1. Ba4WO7 (P21): B3LYP volume of the conventional unit cell 447.4 Å³, number of formula units Z 2
2. hexagonal GaTe (P63/mmc): LDA cell volume V (8 atoms) 234.7 Å³, volume per atom 29.33 Å³
3. GaTi₃ (I4/mmm): r2SCAN unit cell volume (8 atoms) 130.0 Å³
4. La₂Sr₂SiTe₂Se (R3̄m): r²SCAN+rVV10 unit cell volume (hexagonal axes, 24 atoms) 793.0 Å³
5. Li6O2ClI (P4/mmm): PBE unit-cell volume 130.8 Å³, number of formula units Z 1
6. Pt₄Si₃Ge (Pm): PBEsol unit cell volume 121.7 Å³, number of formula units Z 1, volume per atom 15.22 Å³
7. Al₂ZnO₄ spinel: PBEsol unit-cell volume 529.6 Å³, number of formula units Z 8
8. AlInN₂ (P3m1): MACE-MPA-0 (machine-learned potential) cell volume 52.61 Å³, number of formula units Z 1
9. Pt₆Lu₂B (P4/mmm): r2SCAN unit cell volume 144.1 Å³, number of formula units Z 1
10. ZnFr₄AsP (R3m): optB86b-vdW unit cell volume (hexagonal axes, Z = 3) 941.0 Å³
11. InGa3N3As (Cm): BEEF-vdW volume of the conventional unit cell (Z = 2) 247.2 Å³
12. F (I4̄3m): rev-vdW-DF2 volume of the unit cell (16 atoms) 337.0 Å³
13. fluorite-type CoSi2 (Fm-3m): LDA cell volume V (Z = 4) 147.8 Å³, volume per atom 12.31 Å³
14. Al3O5 (C2/m): r2SCAN cell volume V 1322 Å³, number of formula units Z 16
15. Co₂SrGeN (Cmcm): PET-OMat-S (machine-learned potential) unit cell volume (20 atoms) 293.3 Å³
16. BiSb₃ (P2/m): r2SCAN cell volume V (Z = 4) 530.2 Å³, volume per atom 33.14 Å³
17. Mo₃TaNb₄ (P4/mmm): AM05 cell volume V (Z = 1) 132.2 Å³
18. Cu3Ir4Ga2 (P-3m1): HISS cell volume V (Z = 1) 117.8 Å³, volume per atom 13.09 Å³
19. ZrOTe (P4/nmm): r²SCAN+rVV10 volume of the unit cell (6 atoms) 119.5 Å³, volume per atom 19.91 Å³
20. Sr2Au3Ga6 (P-62m): PBEsol cell volume V (11 atoms) 230.3 Å³
21. YCuZn4 (R3m): HSE06 unit cell volume (hexagonal axes) 304.7 Å³, number of atoms in the cell 18
22. CdRbSbBr₃Cl₃ (P1): PBEsol conventional cell volume (Z = 1) 311.3 Å³
23. A15 Nb3Ge (Pm-3n): r2SCAN unit cell volume 136.2 Å³, number of formula units Z 2
24. rock-salt ThN: B3LYP volume of the unit cell 141.0 Å³, number of formula units Z 4